Calculated properties

Crystal  Symmetry  Functional  Remark  Formation energy from the elements [eV per atom]
triclinic In2Al3GaP6  P1  PET-OMAD-S (machine-learned potential)  -  -0.41
cubic Zr2Mn6B  Fm-3m  DFT-PBEsol  -  -0.02
monoclinic Sc4BiAsSe2  P2/m  DFT-r2SCAN  -  -1.50
Cu2GaBS4  I-42m  r2SCAN+rVV10  -  -0.55
orthorhombic Cs2Ag2TiSe4  C222  MACE-MPA-0 (machine-learned potential)  -  -0.96
ZnMn3O6  P21/c  r2SCAN+U  -  -1.84
tetragonal HfIrAu2  P4/mmm  DFT-r2SCAN  -  -0.41
triclinic AuSb2H4F16  P-1  r2SCAN+rVV10  -  -2.01
CaAgZn2Al  Imm2  SCAN  doubtful: it includes the strain energy of another functional's geometry  -0.29
orthorhombic TaCu2Pd  Pmmn  PET-OMat-S (machine-learned potential)  -  -0.11
monoclinic PtSnO4  P2/m  DFT-r2SCAN  -  -1.22
monoclinic La4Te3SeS2  Pm  r2SCAN+D3(BJ)  -  -1.98